DFT results

crystal, symmetry, system, method, enthalpy of formation [eV/atom]
GeTaN3, C2/m, -, r²SCAN, -0.67
KLaGeSe4, P21, -, r2SCAN+rVV10, -1.38
Rh2Te3, P6322, -, r²SCAN, -0.34
Cs2BiReO6, P3m1, -, r²SCAN, -1.68
KZn2InF6, P4/mmm, -, r²SCAN, -2.54
PbSn(AsO4)2, C2/m, -, r²SCAN, -1.50
La2MgN, Cmcm, -, r²SCAN, -0.81
Cu3AuB4Se8, P-4, -, r²SCAN, -0.12
KRe3O2N4, Amm2, -, r2SCAN+rVV10, -0.76
Ho3Mg2N4, R-3m, -, r²SCAN, -1.50
La3Rh10Ge5, P-62m, no spin, r²SCAN, -0.77
CsTaS3, Cmc2_1, -, r2SCAN+rVV10, -1.37
KAl(CN2)2, I4/mcm, -, r²SCAN, -0.60
NbCo2Al, P4/mmm, -, PBEsol, -0.38
LiAlS2 (lithium aluminum disulfide), Pna2_1, -, HSE06, -1.43
ThNI (thorium nitride iodide), P4/nmm, -, HSE06+D3, -1.98
BaBe4PdN4, P4/mcc, -, r2SCAN+rVV10, -0.76
CoMnVN3, Cc, -, r²SCAN, -0.58
MgNbRh2, Fm-3m, -, r²SCAN, -0.54
SrGe(BO3)2, P21/c, -, r²SCAN, -2.49
Sc2Cm4O9, C2/m, -, r²SCAN, -3.59
Eu2(CN2)F2, P-3m1, -, r²SCAN, -2.29
Cs2PtH6, Fm-3m, -, r2SCAN+rVV10, -0.47
KCuTe2, P4/nmm, -, LDA, -0.47
TlCdVO4, R3, -, r²SCAN, -1.86
Sr3Co2WO9, P1, -, r2SCAN+U, -2.39
LaIrH6, R-3m, -, PBE, -0.41
B2NAs, P-4m2, -, r²SCAN, 0.02
Cs2Bi4OF12, F-43m, -, r2SCAN+rVV10, -2.60
Sr2YTaO6 (strontium yttrium tantalate), R-3, -, HSE06, -3.27
Na2FeO3, C2/c, -, r2SCAN+U, -1.60
MgBeS4, P21/c, -, r²SCAN, -0.78